DFT results

| Formula | Space group | Case | Functional | Remark | Maximum PF/τ at 300 K with a Seebeck coefficient of at least 100 μV/K in magnitude [×10¹⁰ W/(m K² s)] |
|---|---|---|---|---|---|
| Cu2ZnSnTeSe3 | Cm | holes | r2SCAN + spin-orbit coupling | The undoped crystal's own electrons and holes change the coefficient by 10 μV/K or more up to 10¹⁹ per cm³ at 300 K, up to 10²⁰ at 600 K and up to 10²⁰ at 900 K, and the second set's often at heavier doping and lower temperature too. Those values, of which some even have their sign reversed, hang on the overlap, and on giving electrons and holes the same relaxation time. r2SCAN can close a real gap. HSE06 gives these bands a gap of 0.48 eV | 5.3 |